Computed values

When interstitial C in amorphous SrTiO3 (mean over sites) is calculated with hybrid DFT (HSE06) (remark: this method missed its lab check; a learned potential made the glass), the ε_vert(-1→-2) − E_VBM is 4.75 eV, the vertical defect level below Ec, charge state -1 to -2 is 0.06 eV, the ε_vert(-2→-1) − E_VBM is 2.69 eV and the vertical defect level below Ec, charge state -2 to -1 is 2.11 eV.